DFT results

When Fe–Nb–B metallic glass (65 at.% Fe, 20 at.% Nb and 15 at.% B) is calculated with r²SCAN (remark: a learned potential made the glass; this method failed its lab check), the phononic thermal conductivity k_ph at 300 K is 0.78 W/m-K.
When Cr2Al (space group P-3m1) is calculated with r²SCAN, the density of states within about 0.2 eV of the Fermi energy is 0.591 states/eV per atom and the average band velocity magnitude at E_F is 4.195 10⁵ m/s.
When GaHf5S8 (space group C2/m) is calculated with r²SCAN, the distance between the nearest hafnium and sulfur atoms is 2.52 Å and the distance between the nearest gallium and sulfur atoms is 3.44 Å.
When Mn2SnF8 (manganese tin fluoride) (space group C2/m) is calculated with r2SCAN+U, the hole band mass in a direction inclined at 17° to [100] is 3.8 m_0, the b-axis hole effective mass is 8.8 m_0 and the hole effective mass at 17° from the c* axis is 26 m_0.
We ran r2SCAN with HSE06 band edges on lithium replacing strontium in MgSr2BaSi2O8 (space group P-3m1) (remark: further charges may be stable) and found that its PL FWHM (300 K, electron capture, initial charge 0) is 0.73 eV.
When the Hf-Pt-Cu-Zn compound HfPtCuZn (space group F-43m) is calculated with HSE (remark: without LO-TO splitting), the maximum zone-center phonon frequency (no LO-TO splitting) is 165 cm⁻¹.
We ran r²SCAN on the Sc-Hf-Al compound Sc5HfAl3 (space group P63/mcm) and found that its orbital-resolved DOS at E_F for Sc 3d (eV⁻¹ per Sc atom) is 1.16, its orbital-resolved DOS at E_F for Hf 5d (eV⁻¹ per Hf atom) is 0.85 and its orbital-resolved DOS at E_F for Al 3p (eV⁻¹ per Al atom) is 0.21.
We ran r²SCAN on the Ca-Ir-Ga compound Ca2Ir2Ga (space group C2/c) (remark: metallic, and in good metals electrons carry most of the heat) and found that its K/μ is 2.61, its longitudinal wave velocity is 4.05 km s⁻¹, its shear wave velocity is 2.04 km s⁻¹, its mean sound speed is 2.29 km s⁻¹, its θ_D is 247 K and its κ_min is 0.60 W/m-K.
When MgTiF6 (magnesium hexafluorotitanate) (space group Fm-3m) (lattice fixed to that of MgZrF6) is calculated with r²SCAN, the calculated lowest direct bandgap is 4.951 eV.
When VFeLi4Te2O12 (space group P1) is calculated with r2SCAN+U shifted to the HSE06 gap, the index of refraction at 589 nm along a principal axis tilted 34° from b is 2.31, the refractive index n at 25° from [100] (λ = 589 nm) is 2.33 and the refractive index at 29° from [001] at a wavelength of 589 nm is 2.35.
We ran r²SCAN on Ir2NpB2C (space group I4/mmm) and found that its quadrupole asymmetry parameter for boron is 0.05 and its quadrupole asymmetry parameter for carbon is 0.09.
When RbCu2Br3 (rubidium copper bromide) (space group Cmcm) is calculated with r2SCAN+rVV10, the shear modulus μ is 8.9 GPa, the Young's modulus E is 23.3 GPa, the lateral contraction ratio ν is 0.31, the mass per unit volume is 4.62 g/cc, the bulk modulus (K) is 18.1 GPa and the universal elastic anisotropy index is 1.4.
When the Hf-Nb-Mo compound HfNb2Mo3 (space group P4/mmm) is calculated with r²SCAN, the Bader partial charge averaged over Hf sites is 1.06 e, the Bader partial charge averaged over Nb sites is 0.55 e and the Bader partial charge averaged over Mo sites is -0.72 e.
We ran r²SCAN on the Sc-In-Sn compound Sc3InSn2 (space group C2/c) and found that its absorptive part of the interband relative permittivity at 3 eV is 14 and its absorptive part of the interband relative permittivity at 5 eV is 10.
We ran r²SCAN on the Y-Pt-Au compound YPt2Au (space group I4/mmm) and found that its orbital-resolved DOS at E_F for Y 4d (eV⁻¹ per Y atom) is 0.33, its orbital-resolved DOS at E_F for Pt 5d (eV⁻¹ per Pt atom) is 0.22 and its orbital-resolved DOS at E_F for Au 5d (eV⁻¹ per Au atom) is 0.043.
We ran r2SCAN+rVV10 on a film of TmTl(100) [Pm-3m] on AgYTe2(001) [P-421m] and found that its minimum atom–atom distance between film and substrate is 2.93 Å and its interface dipole barrier is -0.66 eV.